With DFT-r2SCAN, we obtain for CdAg3Ba2 (Imm2) a cell volume V (Z = 2) of 370.3 Å³.
With DFT-r2SCAN, we obtain for ZnGa2SiAs4 (I-4) a unit cell volume (Z = 2) of 353.4 Å³.
With PET-OMAD-S (machine-learned potential), we obtain for SnTiCa2PN3 (Pm) a unit cell volume of 116.8 Å³ and a number of formula units Z of 1.
With DFT (LDA), we obtain for CdPd6Hf (P4/mmm) a unit cell volume (8 atoms) of 120.2 Å³.